Ba₅In₂As₆ [Pbam] by r2SCAN+rVV10 -> mean Bader effective charge Q_B of Ba 1.32 e, mean Bader effective charge Q_B of In 0.56 e, mean Bader effective charge Q_B of As -1.29 e
Ag₂InSiTe₄ [Fmm2] by r2SCAN+rVV10 -> mean Bader effective charge Q_B of Ag 0.14 e, mean Bader effective charge Q_B of In 0.68 e, mean Bader effective charge Q_B of Si 0.80 e, mean Bader effective charge Q_B of Te -0.44 e